Computed values

formula	space group	functional	remark	magnetic moment per formula unit [μB]
Na2Zn15Al2	R-3m	DFT (PBEsol)	-	0.00
monoclinic CdZn7P8Se8S16	C2, No. 5	r2SCAN+D4	-	0.00
cubic TaPtAl intermetallic	F-43m, No. 216	DFT (r2SCAN)	-	0.00
tetragonal SnGeVO6	P4_2nm, No. 102	r2SCAN+U	-	0.00
orthorhombic Tl2VCl3F	Immm, No. 71	r2SCAN+U+rVV10	-	0.00
orthorhombic ZrOsGe (zirconium osmium germanide)	Pnma, No. 62	DFT (r2SCAN)	-	0.00
orthorhombic Fe3Co2NiGe3 (iron cobalt nickel germanide)	Amm2, No. 38	AM05	another spin order may be lower	8.22
Li2ZnS2	P-4m2	r2SCAN+rVV10	-	0.00